compound & space group & method & volume of the conventional unit cell (Z = 2) [Å³] \\
\hline
SmPdP & No. 194 & r²SCAN & 117.5 \\